Hf₃GeO₈ (I4̄2m), Al-on-Hf substitution, crystallographic site 4d, (x, y, z) = (0, 0.5, 0.25) / r2SCAN with HSE06 band edges / E(0/1−) - E_VBM: 0.90 eV / E_CBM - E(0/1−): 5.48 eV